First-principles data

1. ZrSiC2 (space group R3m): PBEsol conventional cell volume (hexagonal axes, 12 atoms) 157.7 Å³
2. GaAlN2 (space group R-3m): BLYP unit cell volume (hexagonal axes) 114.6 Å³, number of formula units Z 3
3. Al2PAs (space group R-3m): GFN1-xTB (tight binding) volume of the conventional unit cell (hexagonal axes) 551.6 Å³, number of formula units Z 6
4. InNiSb (space group F-43m): PET-OMAD-S (machine-learned potential) unit cell volume 238.4 Å³, number of formula units Z 4
5. B2 MgSc (space group Pm-3m): r2SCAN unit cell volume (2 atoms) 46.58 Å³, volume per atom 23.29 Å³
6. Y3GaC (space group Pm-3m): r²SCAN+rVV10 volume of the conventional unit cell (Z = 1) 113.5 Å³, volume per atom 22.69 Å³
7. Cr2VO6 (space group Cmcm): r²SCAN+U unit cell volume 820.1 Å³, number of atoms in the cell 72
8. Ni5Al3 (space group Cmmm): PBEsol conventional cell volume (16 atoms) 181.0 Å³
9. Mo2Si (space group I4/mcm): r2SCAN cell volume V 173.2 Å³, number of atoms in the cell 12
10. CaCd2Sb2 (space group P-3m1): r2SCAN conventional cell volume 145.1 Å³, number of formula units Z 1
11. ScZr4TiSn4 (space group P4/m): PET-OMat-S (machine-learned potential) unit cell volume (Z = 1) 226.3 Å³
12. CdZnSc4O8 (space group F-43m): vdW-DF-cx unit cell volume (56 atoms) 698.5 Å³